When Rh2VSn intermetallic (I4/mmm) is calculated with r²SCAN, the % change in a per 1% change in cell volume is 0.43 and the percentage change in lattice constant c for a volume change of 1% is 0.14.
When CuFeF6 (R-3) is calculated with r²SCAN+U, the % change in a per 1% change in cell volume is 0.52 and the percentage change in lattice constant c for a volume change of 1% is -0.04.
We ran r²SCAN on BaCu2Ga intermetallic (R-3m) and found that its % change in a per 1% change in cell volume is 0.26 and its percentage change in lattice constant c for a volume change of 1% is 0.48.
When strontium copper oxide (SrCu2O3) (Cmmm) is calculated with r²SCAN, the % change in a per 1% change in cell volume is 0.18, the Δb/b (%) per 1% ΔV/V is 0.11 and the percentage change in lattice constant c for a volume change of 1% is 0.71.
When BaCa6O(PO4)4 (R-3m) is calculated with r²SCAN, the % change in a per 1% change in cell volume is 0.31 and the percentage change in lattice constant c for a volume change of 1% is 0.39.
When barium strontium antimonide (BaSr2Sb2) (P-3m1) is calculated with r²SCAN+rVV10, the % change in a per 1% change in cell volume is 0.01 and the percentage change in lattice constant c for a volume change of 1% is 0.98.
When CuGeAsSe (R3m) is calculated with r²SCAN, the % change in a per 1% change in cell volume is 0.35 and the percentage change in lattice constant c for a volume change of 1% is 0.29.
When MoNi4 (I4/m) is calculated with r²SCAN, the % change in a per 1% change in cell volume is 0.34 and the percentage change in lattice constant c for a volume change of 1% is 0.31.
We ran r²SCAN on YPd2Ga intermetallic (Pnma) and found that its % change in a per 1% change in cell volume is 0.46, its Δb/b (%) per 1% ΔV/V is 0.16 and its percentage change in lattice constant c for a volume change of 1% is 0.38.
We ran r²SCAN+rVV10 on cadmium telluride (CdTe) (P6422) and found that its % change in a per 1% change in cell volume is 0.39 and its percentage change in lattice constant c for a volume change of 1% is 0.21.
When Se2S (P21) is calculated with r²SCAN+rVV10, the % change in a per 1% change in cell volume is 0.52, the Δb/b (%) per 1% ΔV/V is 0.46 and the percentage change in lattice constant c for a volume change of 1% is 0.02.
We ran r²SCAN+U on barium vanadium oxide (BaV4O9) (P2/c) and found that its % change in a per 1% change in cell volume is 0.62, its Δb/b (%) per 1% ΔV/V is 0.16 and its percentage change in lattice constant c for a volume change of 1% is 0.11.
We ran r²SCAN on beta-Sb2O3 and found that its % change in a per 1% change in cell volume is 0.63, its Δb/b (%) per 1% ΔV/V is 0.23 and its percentage change in lattice constant c for a volume change of 1% is 0.14.
When NaClO4·2H2O (P-1) is calculated with r²SCAN+rVV10, the % change in a per 1% change in cell volume is 0.58, the Δb/b (%) per 1% ΔV/V is 0.12 and the percentage change in lattice constant c for a volume change of 1% is 0.16.
When yttrium zirconium antimonide (YZrSb) (I4/mmm) is calculated with r²SCAN+rVV10, the % change in a per 1% change in cell volume is 0.34 and the percentage change in lattice constant c for a volume change of 1% is 0.31.
We ran r²SCAN on BaTa6O16 (Amm2) and found that its % change in a per 1% change in cell volume is 0.24, its Δb/b (%) per 1% ΔV/V is 0.42 and its percentage change in lattice constant c for a volume change of 1% is 0.34.